DFT results

According to r²SCAN, Ru2WSi (space group P4/mmm) has an energy above the convex hull of 0.0 meV/atom, a cohesive energy of 6.67 eV per atom, a DOS at the Fermi level of 0.50 per eV per atom, an unrenormalized Sommerfeld coefficient γ_0 of 4.68 mJ/(mol K²), a ρ of 12.77 g/cm3 and a formation energy with SOC of -0.357 eV per atom.

At the r²SCAN level, Ca3Pd8Sb (space group R3m) shows an energy above the convex hull of 92 meV/atom, a cohesive energy of 4.05 eV per atom, a DOS at the Fermi level of 0.60 per eV per atom, an unrenormalized Sommerfeld coefficient γ_0 of 17.0 mJ/(mol K²), a ρ of 8.05 g/cm3 and a formation energy with SOC of -0.584 eV per atom.

According to r²SCAN, Cr2Pt9Ru (space group P4/mmm) has an energy above the convex hull of 35 meV/atom, a cohesive energy of 5.57 eV per atom, a DOS at the Fermi level of 1.23 per eV per atom, an unrenormalized Sommerfeld coefficient γ_0 of 34.9 mJ/(mol K²), a ρ of 18.16 g/cm3 and a formation energy with SOC of -0.192 eV per atom.

According to r²SCAN, MgRuIrSb (space group F-43m) has an energy above the convex hull of 86 meV/atom, a cohesive energy of 4.68 eV per atom, a DOS at the Fermi level of 0.29 per eV per atom, an unrenormalized Sommerfeld coefficient γ_0 of 2.68 mJ/(mol K²), a ρ of 11.75 g/cm3 and a formation energy with SOC of -0.242 eV per atom.